First-principles data

We ran PET-OMat-S (machine-learned potential) on NbTaHf [#129] and found that its unit cell volume (Z = 2) is 118.1 Å³ and its volume per atom is 19.69 Å³.

When VGe2Sb [R3m] is calculated with PBEsol, the unit cell volume (hexagonal axes, 12 atoms) is 229.7 Å³ and the volume per atom is 19.14 Å³.

When hexagonal close-packed lead is calculated with r2SCAN, the unit cell volume is 61.86 Å³ and the number of atoms in the cell is 2.

We ran PET-MAD-S 1.6+D3(BJ) (machine-learned potential) on fcc argon [#225] and found that its unit cell volume (4 atoms) is 148.8 Å³.

When In5As3S2O [Pmm2] is calculated with r²SCAN+D4, the volume of the unit cell is 304.4 Å³ and the number of formula units Z is 1.

When Rh₅MoZr₆ [#65] is calculated with r2SCAN, the unit cell volume is 425.5 Å³ and the number of atoms in the cell is 24.

We ran SCAN on Au₂HfSc₂ [#164] and found that its unit cell volume (Z = 1) is 107.3 Å³.

When Cu₄Ni₄Pt [#139] is calculated with MACE-MPA-0 (machine-learned potential), the unit cell volume is 215.3 Å³ and the number of formula units Z is 2.

We ran r²SCAN+U on CoZnNa₂F₇ [#74] and found that its unit cell volume is 547.8 Å³, its number of atoms in the cell is 44 and its volume per atom is 12.45 Å³.

When Ni₂TcHf₃Sb₃ [#119] is calculated with r2SCAN, the unit-cell volume is 353.0 Å³, the number of formula units Z is 2 and the volume per atom is 19.61 Å³.

When NiTa₂ [#69] is calculated with LDA, the unit-cell volume is 177.9 Å³, the number of atoms in the cell is 12 and the volume per atom is 14.83 Å³.

We ran SevenNet-0+D3(BJ) (machine-learned potential) on BaPbTi2O6 [I4mm] and found that its conventional cell volume (20 atoms) is 260.2 Å³ and its volume per atom is 13.01 Å³.

We ran PBEsol on Ni₂AsBr [#115] and found that its conventional cell volume (4 atoms) is 71.28 Å³ and its volume per atom is 17.82 Å³.

We ran rev-vdW-DF2 on ZrTe₅ (zirconium pentatelluride) [#63] and found that its unit-cell volume is 803.8 Å³, its number of formula units Z is 4 and its volume per atom is 33.49 Å³.

We ran PET-OMat-S (machine-learned potential) on BiSrBaCl [#123] and found that its unit cell volume (Z = 1) is 156.7 Å³.

When HgZnTe2 [R3m] is calculated with HSE06, the conventional cell volume (hexagonal axes) is 385.3 Å³ and the number of formula units Z is 3.

When C26H16O2 [P2/c] is calculated with SevenNet-0+D3(BJ) (machine-learned potential), the unit cell volume (Z = 2) is 805.2 Å³ and the volume per atom is 9.150 Å³.

We ran r2SCAN on LiLu2NbO6 [R3] and found that its conventional cell volume (hexagonal axes, 30 atoms) is 379.1 Å³.

We ran r²SCAN+rVV10 on FePtNi2 [I-4m2] and found that its unit cell volume (Z = 2) is 96.88 Å³ and its volume per atom is 12.11 Å³.

We ran PBEsol on NbPbNO₂ [#108] and found that its cell volume V (20 atoms) is 270.6 Å³.

We ran PBE+D3 on KCsH₂F₄ [#97] and found that its unit-cell volume (16 atoms) is 275.7 Å³.

When Ga₂CoO₅ [#166] is calculated with r²SCAN+U, the unit cell volume (hexagonal axes) is 260.6 Å³, the number of formula units Z is 3 and the volume per atom is 10.86 Å³.

We ran r2SCAN on CdNiLa [#189] and found that its cell volume is 198.2 Å³, its number of atoms in the cell is 9 and its volume per atom is 22.02 Å³.

We ran RPBE on BiPdLa [#216] and found that its unit cell volume (Z = 4) is 346.2 Å³ and its volume per atom is 28.85 Å³.

We ran rVV10 on chalcopyrite magnesium silicon arsenide [#122] and found that its cell volume V is 391.1 Å³ and its number of atoms in the cell is 16.

We ran r²SCAN+rVV10 on GaCoGe [#216] and found that its unit cell volume is 172.7 Å³, its number of atoms in the cell is 12 and its volume per atom is 14.39 Å³.

When Al₅Ga₃Fe₂ [#5] is calculated with r2SCAN, the unit-cell volume is 646.4 Å³ and the number of formula units Z is 4.

When SiB [#160] is calculated with r²SCAN+SOC, the cell volume V (hexagonal axes) is 122.0 Å³, the number of atoms in the cell is 12 and the volume per atom is 10.17 Å³.

When MoIr3 [P63/mmc] is calculated with PBEsol, the volume of the conventional unit cell is 113.7 Å³, the number of formula units Z is 2 and the volume per atom is 14.21 Å³.

When SnAg [#221] is calculated with r2SCAN, the unit cell volume is 44.17 Å³ and the number of atoms in the cell is 2.

When MgV2Se4 [I41/amd] is calculated with r2SCAN, the cell volume V is 627.5 Å³ and the number of formula units Z is 4.

When SiO₂ (silica) [#9] is calculated with MACE-MPA-0 (machine-learned potential), the unit-cell volume (Z = 8) is 379.9 Å³.